PET-MAD-S 1.6 (machine-learned potential) gives Zr2SrBaO6 [P4/mmm, tetragonal] a volume of the unit cell (10 atoms) of 145.4 Å³.
DFT-r2SCAN predicts that AlCo3Ta2 [R-3m, rhombohedral] has a volume of the unit cell (hexagonal axes) of 238.5 Å³, a number of atoms in the cell of 18 and a volume per atom of 13.25 Å³.
DFT-r2SCAN predicts that Cd3HgS3Te [P3m1, trigonal] has a volume of the unit cell of 223.3 Å³ and a number of formula units Z of 1.
DFT-PBEsol gives BiSb [P21/m] a volume of the unit cell (Z = 2) of 129.6 Å³.
rVV10 predicts that Ti2SnSe6 [R-3, rhombohedral] has a volume of the unit cell (hexagonal axes, Z = 3) of 653.8 Å³.
DFT-r2SCAN gives Mg2PbRb3F9 [P-3m1, trigonal] a volume of the unit cell of 235.8 Å³ and a number of formula units Z of 1.
r2SCANh predicts that Be5MgSr3As6 [P31m, trigonal] has a volume of the unit cell (15 atoms) of 301.9 Å³.
DFT-r2SCAN gives InMg2Sr3 [P-3m1, trigonal] a volume of the unit cell of 423.2 Å³ and a number of atoms in the cell of 12.
DFT-PBE predicts that BiI3 [R-3c, rhombohedral] has a volume of the unit cell (hexagonal axes, Z = 6) of 1074 Å³.
DFT-r2SCAN predicts that MoHfCN [P-6, hexagonal] has a volume of the unit cell of 143.3 Å³, a number of atoms in the cell of 12 and a volume per atom of 11.94 Å³.
DFT-r2SCAN gives MgZn2O3 [Cmc21] a volume of the unit cell (Z = 4) of 283.4 Å³.
PET-OMat-S (machine-learned potential) gives Zn [Fm-3m] a volume of the unit cell of 60.73 Å³ and a number of atoms in the cell of 4.
DFT-PBE predicts that Ni3Pt3CoMn [P-4m2, tetragonal] has a volume of the unit cell (8 atoms) of 105.4 Å³ and a volume per atom of 13.17 Å³.
DFT-PBEsol gives YCl3 [P63/m] a volume of the unit cell of 184.0 Å³ and a number of formula units Z of 2.
r2SCAN+rVV10 predicts that vacancy-ordered double perovskite TiCs2Br6 has a volume of the unit cell of 1197 Å³ and a number of atoms in the cell of 36.
DFT-PBE gives Be5P4N10 [P-4] a volume of the unit cell (Z = 1) of 158.3 Å³ and a volume per atom of 8.330 Å³.